* AlCl6HgNa (space group No. 5): r2SCAN+rVV10 EFG tensor eigenvalue V_zz for Na -0.66 ×10²¹ V/m², EFG asymmetry parameter η at the Na site 0.78, absolute value of the nuclear quadrupole coupling constant of sodium 1.65 MHz, frequency of the uppermost Na NQR line 0.907 MHz, EFG tensor eigenvalue V_zz for Al -2.02 ×10²¹ V/m², EFG asymmetry parameter η at the Al site 0.53
* AuTe4Y5 (space group No. 87): r2SCAN+rVV10 mean atomic volume 28.7 Å^3/atom
* HfN4TaZr2 (space group No. 156): r2SCAN bulk resistivity at room temperature 35.1 micro-ohm cm
* InLiO2 (space group No. 194), same cell size and shape as YLiO2: PBEsol (remark: doubtful) direction-averaged hole mass m_h (harmonic mean) 2.018 m_e
* AlRhRuTi (space group No. 99): PET-OMAD-S (machine-learned potential) mean atomic volume 13.7 Å^3/atom
* CaZn5 (space group No. 191): r2SCAN u_rms,∥c(Ca, 298 K) 0.114 Å, rms displacement of Ca perpendicular to c at 298 K 0.095 Å, u_rms,∥c(Zn, 298 K) 0.087 Å, rms displacement of Zn perpendicular to c at 298 K 0.110 Å
* Fe4P12Pa (space group No. 204): r2SCAN max. atomic moment 0.77 Bohr magnetons, magnetization 0.05 T, energy of the lowest non-ferromagnetic order relative to the ferromagnetic state 5 meV per magnetic atom
* FeIr6Ga5 (space group Immm): r2SCAN magnetization 0.32 T, spin polarization at the Fermi level -38 %
* K3O4Pt2 (space group No. 63): r2SCAN bulk elastic modulus 44 GPa
* Cu3V (space group No. 221): HSE12 density of states N(E) averaged over approximately E_F ± 0.2 eV 0.215 states/eV per atom, spin polarization ratio near the Fermi energy -38.02 %, maximum local spin moment 2.808 Bohr magnetons
* AsCu2PSi2Zr2 (space group No. 99): HSE06 lowest Γ-point phonon frequency excluding acoustic modes (imaginary reported as negative) 104.2 1/cm
* C5H6N10O (space group P-1): r2SCAN+rVV10 shear modulus G 10.2 GPa, modulus of elasticity 26.3 GPa, Poisson's ratio 0.29, density 1.84 g/cm3, B 19.7 GPa, A_U 3.6